Simulation summary

| compound | symmetry | case | functional | result | experiment |
|---|---|---|---|---|---|
| Bi1 O5 Ra2 Rb1 | Immm | - | r2SCAN meta-GGA | electron effective mass along c 0.48 mₑ; electron effective mass along a 0.50 mₑ; electron effective mass along [010] 0.99 mₑ | - |
| TaO2 (100) grown on LaRhO3 (110) | - | - | r²SCAN+rVV10 | shortest distance across the interface 1.81 angstrom | - |
| rhombohedral lanthanum aluminate | R-3c | - | DFT (PBEsol) | calculated energy band gap 3.94 eV | band gap 5.6 eV (perovskite) |
| film of MgF2 (101) on AlTaO4 (001) | - | - | r²SCAN+rVV10 with HSE06 band edges | valence-band edge of MgF2 above that of AlTaO4 -2.50 eV; conduction-band edge of MgF2 above that of AlTaO4 2.15 eV | - |
| Ag2 Ga1 Ti3 | P4/mmm | - | DFT (PBEsol) | lowest optical-branch frequency at the BZ center (negative for an imaginary mode) 82.37 cm^-1; ρ_ab (phonon-limited, 300 K) 19.93 uOhm cm; e-ph resistivity at 300 K (I ∥ c) 71.44 uOhm cm; λ_ep 0.498; 300 K electron mean free path 3.824 nm | - |
| Ca1 In2 Se4 | Cccm | T = 300 K | r²SCAN+rVV10 | cutoff frequency for 50% of the phonon heat transport in 100 nm grains 45 cm^-1; cutoff frequency for 90% of the phonon heat transport in 100 nm grains 115 cm^-1 | - |
| As1 Mg1 Tl1 | P4/nmm | - | r²SCAN+rVV10 | crystallographic density D_x 6.71 g/cm^3; signed distance to the hull of all other phases (positive above) 41 meV atom⁻¹; cohesive energy of the solid 2.81 eV atom⁻¹ | - |
| Au1 La2 O1 P2 | C2/m | (20-3) face, outermost layer P, subsurface O | r2SCAN meta-GGA | surface energy 0.70 J m⁻² | - |
| Ba1 Ni3 | R-3m | - | HSE06 hybrid DFT | V/N 19.1 A^3/atom | - |
| Gd2SCl4 | C2/c | - | r2SCAN meta-GGA | Curie-Weiss temperature θ_CW -1.1 K | - |
| Ge1 La7 P5 | Cmcm | - | r²SCAN+rVV10 | d ln M/d ln V 1.25; incompressibility K 66.4 GPa | - |
| Ga1 Ir2 Sn3 Sr2 | Cm | Mössbauer hyperfine parameters of 119Sn | r2SCAN meta-GGA | mean isomer shift δ with respect to CaSnO3 or SnO2 1.83 mm/s | - |
| Ca1 Cl4 V1 | C2/m | - | HSE06 hybrid DFT | maximum absolute site-projected moment within V spheres 2.52 μ_B | - |
| Ba4 O6 Pd1 | R-3c | (11-20) face | r2SCAN meta-GGA | surface energy 0.70 J m⁻² | - |
| Ba1 Cu2 O7 Si2 | Pnma | - | r2SCAN meta-GGA | elastic modulus c44 61.8 GPa; elastic modulus c55 42.0 GPa; elastic modulus c66 47.2 GPa | - |
| ordered Mg0.5Zn0.5Se | Pmn21 | interstitial H atom | HSE06 hybrid DFT | transition level ε(+1/-1) measured from the VBM 1.72 eV; transition level ε(+1/-1) measured down from the CBM 1.29 eV | - |